Computed values

- Ni-Al-Nb-Ta glass (25 at.% Al, 9 at.% Nb and 5 at.% Ta, balance Ni): DFT (r2SCAN) (remark: a learned potential made the glass; some cells are partly ordered) Kubo-Greenwood resistivity at 300 K 162 μΩ cm
- Mo-B glass (28 at.% B, balance Mo): DFT (r2SCAN) (remark: a learned potential made the glass) Kubo-Greenwood resistivity at 300 K 141 μΩ cm